DFT results

At the r2SCAN level, the (100) surface of RbLiCl2 (space group P4/nmm) (9.4 Å film) shows a surface energy of 0.22 J/m².
At the r2SCAN+U level, CuGeO3 (space group P-1) shows a nearest neighbours (Ge–O) of 1.71 Å and a nearest neighbours (Cu–O) of 1.90 Å.
According to r2SCAN, Hf2ZnSb (space group P21/m) has a volume of 20.0 Å³ per atom.
At the SevenNet-0 (machine-learned potential) level, CaV3O8 (space group P21/m) shows a volume of 13.1 Å³ per atom.
At the r2SCAN+U level, K2MgPuCl6 (space group P21/c) shows a site moments (Pu) of 5.50 μB.
At the Meep, on r2SCAN level, V5GeB2 (space group I4/mcm) (gap: HSE06) shows a mask's difference in best focus between two pitches of 7.7 nm and a contrast of the mask's dense lines of 94.2 %.
At the r2SCAN+rVV10 level, Sn(100) [I41/amd] on GeTe(110) [Fm-3m] (remark: this method failed a lab check: work of separation) shows a work of separation of 0.623 J/m².
At the r2SCAN level, In migration by the interstitial mechanism in AlN (wurtzite, charge +1) (remark: r2SCAN's barrier changed by +0.47 eV from the smaller supercell to the larger, so it may not be converged in the cell's size; this method missed its lab check) shows a migration barrier (within the (0 0 1) plane) of 0.49 eV.
According to r2SCAN, Ag2Zn (space group I4/mmm) has a states at the Fermi level per eV per atom of its element (Ag 4d) of 0.038 and a states at the Fermi level per eV per atom of its element (Zn 3d) of 0.005.
At the r2SCAN+rVV10 with HSE06 band edges level, a Li-on-Hg substitution in CuHg2AlSe4 (space group I-4) (2c (0, 0.5, 0.25)) shows a transition level above valence band (0/-1) of 0.02 eV and a transition level below conduction band (0/-1) of 0.85 eV.
According to r2SCAN, Ca3TeO6 (space group R-3) (temperature: 300 K) has a frequency below which heat is carried (50%) of 62 cm-1 and a frequency below which heat is carried (90%) of 237 cm-1.
According to r2SCAN, Ni2CuSn4 (space group R-3m) has a states at Fermi level with spin-orbit coupling of 0.33 per eV per atom.
At the r2SCAN+rVV10 level, TaSeS (space group R3m) shows a states at Fermi level with spin-orbit coupling of 0.59 per eV per atom.
According to r2SCAN+rVV10 with HSE06 band edges, a H interstitial in Ag2CdSiTe2Se2 (space group C2) (in the growth limit that most favours this defect) has a formation energy with Fermi level at valence band top (charge +1) of 0.92 eV and a formation energy with Fermi level at valence band top (charge -1) of 2.25 eV.
At the r2SCAN+rVV10 level, Mg2Sc2Se5 (space group C2/m) shows an energy of formation of -1.75 eV per atom.
At the r2SCAN level, V5P2N (space group Pbam) shows a unscreened plasma energy of free electrons of 1.91 eV, a least unscreened plasma energy over polarisations of 1.55 eV, a lowest plasmon of 21.29 eV, a plasmonic quality −ε1/ε2 at 633 nm of 0.07, a sunlight absorbed by an opaque piece of 37 % and a daylight through a 10 nm film of 17 %.
At the HSE06 level, BaZn4Se5 (space group P-4m2) shows a calculated band gap of 2.19 eV.
At the r2SCAN+U+rVV10 level, RbTl2MnBr6 (space group P1) shows a volume of 32.9 Å³ per atom.
At the r2SCAN+U+rVV10 level, K2CuBr2Cl2 (space group Fmmm) shows an electrons per atom (filled shells, K 3p) of 6.0, a band centre from the valence band top (filled shells, K 3p) of -12.07 eV, an electrons per atom (filled shells, Cu 3d) of 9.4, a band centre from the valence band top (filled shells, Cu 3d) of -3.51 eV, an electrons per atom (filled shells, Br 4p) of 5.6 and a band centre from the valence band top (filled shells, Br 4p) of -1.37 eV.
According to HSE06, a Cl interstitial in amorphous Nb28.57O71.43 (at.%) (site average) (remark: this method missed its lab check; a learned potential made the glass) has a vertical level above valence band (charge 0 to -1) of 3.38 eV, a vertical level below conduction band (charge 0 to -1) of 0.94 eV, a vertical level above valence band (charge -1 to 0) of 0.12 eV and a vertical level below conduction band (charge -1 to 0) of 4.21 eV.
At the r2SCAN+rVV10 level, KTl2ReBr8 (space group P2/m) shows a volume of 33.0 Å³ per atom.
According to r2SCAN, Y2ScAgN (space group P4/mmm) has an electrons per atom (filled shells, N 2p) of 4.2 and a band centre from the Fermi level (filled shells, N 2p) of -4.08 eV.
At the r2SCAN+rVV10 level, Eu(NO3)(OH)2 (space group P21) shows an electrons per atom (filled shells, H 1s) of 0.3, a band centre from the valence band top (filled shells, H 1s) of -5.21 eV, an electrons per atom (filled shells, O 2p) of 4.6 and a band centre from the valence band top (filled shells, O 2p) of -2.82 eV.
According to HSE06, Ni2PbO4 (space group Fd-3m) (remark: without LO-TO splitting) has a top optical phonon of 644 cm⁻¹.